Calculated properties

Ni3ZnN (Pm-3m); DFT (PBE); unit cell volume 53.40 Å³; number of formula units Z 1; volume per atom 10.68 Å³
Sc2AlGaO6 (#146); MACE-MPA-0+D3(BJ) (machine-learned potential); unit cell volume (hexagonal axes, 30 atoms) 308.5 Å³; volume per atom 10.28 Å³
CuMgScSe3 (#11); DFT (r2SCAN); unit cell volume 245.2 Å³; number of atoms in the cell 12
PbB2GeO6 (R-3); DFT (r2SCAN); unit cell volume (hexagonal axes, Z = 3) 331.0 Å³
Co2Al2Ge (#164); SevenNet-0 (machine-learned potential); unit cell volume 67.25 Å³; number of atoms in the cell 5
Co2Zn3Sb4 (#194); r2SCAN+rVV10; unit cell volume (18 atoms) 350.3 Å³
NiCrO4 (Cmcm); r2SCAN+U; unit cell volume (Z = 4) 277.2 Å³
HfMo2Se8 (#164); HSE06+D3; unit cell volume (Z = 1) 320.1 Å³